Computed values

When sodium aurate (space group No. 63) is calculated with WC, the volume of the conventional unit cell (Z = 4) is 241.7 Å³. We ran HSE06+D3 on brunogeierite (iron(II) orthogermanate) (remark: D3 may have made this false) and found that its cell volume V (56 atoms) is 586.9 Å³. We ran DFT-PBEsol on BaCaNi (space group P21/m) and found that its cell volume (Z = 2) is 198.1 Å³ and its volume per atom is 33.02 Å³. When ordered GaSb0.75P0.25 (space group No. 215) is calculated with PBE+D3, the unit cell volume is 218.0 Å³ and the number of atoms in the cell is 8.